{"compound": "antiperovskite AlGd3C", "method": "PBE", "remark": "other calculations of this phase find no net moment", "net magnetic moment [μB per formula unit]": 21.23}
{"compound": "Mg3ZrN2", "space_group": "P-3m1", "method": "r2SCAN", "net magnetic moment [μB per formula unit]": 0.00}
{"compound": "rhombohedral HfOS", "space_group": "R-3m, rhombohedral", "method": "r2SCAN", "net magnetic moment [μB per formula unit]": 0.00}
{"compound": "Er3Ni2Bi3", "space_group": "Imm2", "method": "PBEsol", "remark": "4f moments left out", "net magnetic moment [μB per formula unit]": 0.00}